DFT results

Compound; Space group; Method; Result
S; C2221; r2SCAN+rVV10; "C11 29.3 GPa; C12 2.5 GPa; C13 -1.4 GPa; C22 17.2 GPa; C23 14.4 GPa; C33 26.7 GPa"
IrPd3B2 (iridium palladium boride); C2/m, monoclinic; r²SCAN; "C44 39.6 GPa; C55 40.3 GPa; C66 112 GPa; C15 -19.6 GPa; C25 -6.7 GPa; C35 13.8 GPa"
Ca2Zn3GaAl4; P-4m2; r²SCAN; "C11 118 GPa; C12 24.2 GPa; C13 49.9 GPa; C33 111 GPa; C44 41.1 GPa; C66 41.5 GPa"
ScIn3S6 (scandium indium sulfide); R3, rhombohedral; r²SCAN; C15 -3.7 GPa
ScTiTa2C4; P2/m; r²SCAN; "C44 210 GPa; C55 213 GPa; C66 213 GPa; C15 -11.9 GPa; C25 12.3 GPa; C35 1.0 GPa"
Al2SiO4F2; Pnma; r²SCAN; "C44 134 GPa; C55 131 GPa; C66 109 GPa"
Sc2Ga3Sn3 intermetallic; Pmmm, orthorhombic; r²SCAN; "C44 11.3 GPa; C55 16.1 GPa; C66 35.5 GPa"
ScCrMn intermetallic; I2_12_12_1, orthorhombic; r²SCAN; "C11 103 GPa; C12 49.6 GPa; C13 34.7 GPa; C22 92.8 GPa; C23 29.7 GPa; C33 140 GPa"